Computed values

When Y2NiIrAl (Imm2) is calculated with r2SCAN meta-GGA (remark: metallic, and in good metals electrons carry most of the heat), the bulk over shear modulus is 2.86, the longitudinal sound speed is 4.61 km/s, the transverse sound speed is 2.25 km/s, the mean sound speed is 2.53 km/s, the Debye temperature is 280 K and the minimum lattice thermal conductivity is 0.70 W/(m K).
When NiSeO3 (Pnma) is calculated with r2SCAN+U, the gap slope with pressure is 15.8 meV/GPa, the calculated gap slope with log volume is -1.80 eV, the calculated least direct gap slope with log volume is -1.92 eV, the log moment slope with log volume is 0.05 and the hydrostatic bulk modulus is 114 GPa.
We ran HSE06 hybrid DFT on Na2HfReO6 (I4/m) and found that its sizes of the largest moments within atomic spheres (Re) is 0.45 μB.
We ran r2SCAN meta-GGA on Zn₂GeAs₃ (Cc) and found that its bulk modulus is 67 GPa.
We ran r2SCAN+rVV10 on BiAs3 (R-3m) and found that its electrons per atom (filled shells, Bi 6s) is 1.9, its band centre from the Fermi level (filled shells, Bi 6s) is -11.22 eV, its electrons per atom (filled shells, Bi 6p) is 2.7, its band centre from the Fermi level (filled shells, Bi 6p) is -3.80 eV, its electrons per atom (filled shells, As 4s) is 1.8 and its band centre from the Fermi level (filled shells, As 4s) is -11.15 eV.
We ran HSE03 on CsCl-type RhIn (Pm-3m) (-1% biaxial strain in the (001) plane) and found that its calculated band gap is 0.0 eV.
We ran r2SCAN meta-GGA on Ca₄OCl₆ (P6₃mc) (evaluated at temperature T = 300 K) and found that its frequency below which heat is carried in 100 nm grains (50%) is 51 cm-1 and its frequency below which heat is carried in 100 nm grains (90%) is 206 cm-1.
When GeO₂(100) [P4₂/mnm]/Sb₂Te₃(0001) [R3̄m] is calculated with r2SCAN+rVV10, the work of separation is 0.26 J/m², the shortest distance across is 3.13 Å and the interface dipole is 0.96 eV.
We ran r2SCAN meta-GGA on TlCu7Pd24S14 (Cm) and found that its net magnetic moment is 0.0 μB/atom.
When Ni₃FePt₄ (P4/mmm) is calculated with LAK, the density of states within about 0.2 eV of the Fermi level is 0.831 states/eV per atom, the spin polarisation near the Fermi level is -66.38 % and the largest spin moment on one atom is 3.349 μB.
We ran r2SCAN+rVV10 on Ge₅Te₄Se (C2/m) and found that its mean Bader basin volume (Ge) is 19.6 Å³, its mean Bader basin volume (Te) is 31.8 Å³ and its mean Bader basin volume (Se) is 27.2 Å³.
We ran r2SCAN meta-GGA on glassy Al₂₅Hf₁₅Si₁₅W₄₅ (remark: a learned potential made the glass) and found that its density is 12.233 g/cm³ and its formation energy is -0.005 eV/atom.
We ran r2SCAN meta-GGA on Li₅USe₅ (C2/m) and found that its energy above hull is 38 meV/atom, its cohesive energy is 3.75 eV/atom, its density is 4.36 g/cm³ and its formation energy with spin-orbit coupling is -1.400 eV/atom.
When a hydrogen–tungsten defect pair (Hᵢ–W_Hf) in m-hafnium(IV) oxide is calculated with HSE06 hybrid DFT (remark: some electrons of W_Hf–H_i(-2) may be the host's own), the transition level above valence band (-1/-2) is 5.00 eV and the transition level below conduction band (-1/-2) is 0.68 eV.
When the inner-shell 3d5/2 electrons of Ge atoms in Cu₂CdGeTe₄ (I4̄2m) is calculated with HSE06 hybrid DFT, the binding energy from the valence band top is 29.66 eV.
We ran r2SCAN+rVV10 shifted to the HSE06 gap on Tl₄OF₂ (I4̄2m) and found that its refractive index at 589 nm (across c) is 3.32 and its refractive index at 589 nm (along c) is 2.70.